Calculated properties

r²SCAN predicts that orthorhombic BiNiSe [Pmn2_1] has a magnitude of the Ni spin magnetic moment with spin-orbit coupling of 0.44 Bohr magnetons and a spin contribution to the total magnetic moment with SOC of 0.49 μB per formula unit. r2SCAN+rVV10 predicts that a-Si0.45Al0.42Hf0.13Ox (remark: a learned potential made the glass) has an electronic dielectric constant of 2.68 and a static dielectric constant of 7.33. r2SCAN with HSE06 band edges predicts that the O self-interstitial in rhombohedral magnesium orthovanadate [R-3m] (in the growth that favours it most) has a formation energy ΔEf with the Fermi level at the center of the bandgap of 3.44 eV. r2SCAN+rVV10 predicts that monoclinic Rb2Cu2ThSe4 [C2/m] has a thorium 5f band centre (filled states only, valence band top at zero) of -1.90 eV, an electron occupation of the 4p subshell per selenium atom of 4.8 and a selenium 4p band centre (filled states only, valence band top at zero) of -3.03 eV. r²SCAN gives rhombohedral YRh4CuSn2 [R-3m] an EFG Vzz (Sn) of 6.95 ×10²¹ V/m² and an EFG asymmetry (Sn) of 0.00. r²SCAN gives orthorhombic CaZn6 [Pnma] a mean Bader charge on calcium atoms of 1.34 e and a mean Bader charge on zinc atoms of -0.22 e. PBE0 gives W replacing Hf in ferroelectric orthorhombic hafnium(IV) oxide (remark: some electrons of W_Hf(-4) may be the host's own) a charge-state transition level (4−/3−) referenced to the VBM of 5.84 eV. r²SCAN predicts that CsAcZnO3 [P21/m] has a mean Bader basin volume V_Bader of Cs of 35.6 Å3, a mean Bader basin volume V_Bader of Zn of 11.5 Å3, a mean Bader basin volume V_Bader of Ac of 23.7 Å3 and a mean Bader basin volume V_Bader of O of 17.8 Å3.